{"formula": "B20 CoGe", "xc": "r²SCAN", "bulk elastic modulus [GPa]": 154}
{"formula": "Y2PdZn3Al4", "sg": "P-4m2", "xc": "r²SCAN", "bulk elastic modulus [GPa]": 92}
{"formula": "Ge3SbTe6", "sg": "P21/m, No. 11", "xc": "r2SCAN+rVV10", "bulk elastic modulus [GPa]": 28}
{"formula": "MnHfN2", "sg": "I41/amd", "xc": "r²SCAN", "bulk elastic modulus [GPa]": 194}
{"formula": "beta-Ga2O3", "xc": "SCAN", "bulk elastic modulus [GPa]": 185, "lab value": "bulk modulus 202 GPa (β)"}
{"formula": "Si12BC11", "sg": "P3m1, No. 156", "xc": "r²SCAN", "bulk elastic modulus [GPa]": 217}
{"formula": "Mg14NiMnO16", "sg": "Pmmm, No. 47", "xc": "r2SCAN+U", "bulk elastic modulus [GPa]": 169}
{"formula": "Ti5CN4", "sg": "R-3m, No. 166", "xc": "r2SCAN+rVV10", "bulk elastic modulus [GPa]": 294}
{"formula": "Cu3In2", "sg": "Cmce", "xc": "PET-OMAD-S (machine-learned potential)", "bulk elastic modulus [GPa]": 92}
{"formula": "CsHIF7", "sg": "P-1", "xc": "r²SCAN", "bulk elastic modulus [GPa]": 14}
{"formula": "InAl3P2Bi2", "sg": "Cmm2, No. 35", "xc": "PET-MAD-S 1.6 (machine-learned potential)", "bulk elastic modulus [GPa]": 56}
{"formula": "YScCo2Al", "sg": "Imm2, No. 44", "xc": "r²SCAN", "bulk elastic modulus [GPa]": 94}
{"formula": "Ni3Ir", "sg": "Pm-3m, No. 221", "xc": "r²SCAN", "bulk elastic modulus [GPa]": 238}
{"formula": "Ca2AsI", "sg": "R-3m, No. 166", "xc": "r2SCAN+rVV10", "bulk elastic modulus [GPa]": 36}
{"formula": "CdSO3", "sg": "R-3, No. 148", "xc": "r²SCAN", "bulk elastic modulus [GPa]": 58}
{"formula": "LaYTl2Te3S", "sg": "Pm, No. 6", "xc": "PBEsol", "bulk elastic modulus [GPa]": 29}
{"formula": "Li2Zr2Rh2TlSb", "sg": "I-42d, No. 122", "xc": "r2SCAN+rVV10", "bulk elastic modulus [GPa]": 135}
{"formula": "CdZnSi2As4", "sg": "I-4, No. 82", "xc": "r²SCAN", "bulk elastic modulus [GPa]": 72}
{"formula": "MgPt2Ag", "sg": "P4/mmm, No. 123", "xc": "r²SCAN", "bulk elastic modulus [GPa]": 160}
{"formula": "GaCr3S6", "sg": "P3m1", "xc": "r²SCAN", "bulk elastic modulus [GPa]": 76}
{"formula": "Ti2V(PO4)3", "sg": "R-3c", "xc": "r2SCAN+U", "bulk elastic modulus [GPa]": 144}
{"formula": "Y4Zn3In", "sg": "R-3m", "xc": "r²SCAN", "bulk elastic modulus [GPa]": 64}
{"formula": "Sr2CaIn2Bi4", "sg": "C2/m", "xc": "r2SCAN+rVV10", "bulk elastic modulus [GPa]": 27}
{"formula": "Ba3S2", "sg": "R-3m, No. 166", "xc": "r2SCAN+rVV10", "bulk elastic modulus [GPa]": 26}